- Cr1 Ga1 O6 V1 (P4_2nm): r²SCAN+U TC 43 K, magnetic transition temperature from mean-field theory (MFT) 59 K, TCW 59 K, total magnon bandwidth W_mag 27 meV, spin-wave stiffness constant D 55 meV Å², exchange stiffness coefficient 0.51 pJ/m
- ScCo4Ga8 (I4/mmm): r²SCAN (remark: metallic, and in good metals electrons carry most of the heat) B/G ratio 1.77, speed of sound (longitudinal) 5.31 km s⁻¹, transverse wave speed cT 3.02 km s⁻¹, mean acoustic wave velocity 3.35 km s⁻¹, Debye temperature (ΘD) 417 K, minimum lattice contribution to the thermal conductivity 1.1 W m-1 K-1
- As1 Br2 Li5 S4 (Amm2): r²SCAN normalized first moment of the occupied Br 4p projected density of states about the VBM -1.65 eV
- O9 Pb3 Sr1 Ta2 (P-3m1): SevenNet-l3i5 (machine-learned potential) (remark: without LO-TO splitting) highest Γ-point phonon frequency 833 cm⁻¹